Calculated properties

K2SiAs2 [Ibam] / r2SCAN+rVV10 / mean phonon frequency ⟨ω⟩ for K atoms 108 cm-1 / mean phonon frequency ⟨ω⟩ for Si atoms 330 cm-1 / mean phonon frequency ⟨ω⟩ for As atoms 141 cm-1
Bi6TeO12 [R-3] / r2SCAN+rVV10 / mean phonon frequency ⟨ω⟩ for Bi atoms 109 cm-1 / mean phonon frequency ⟨ω⟩ for Te atoms 245 cm-1 / mean phonon frequency ⟨ω⟩ for O atoms 364 cm-1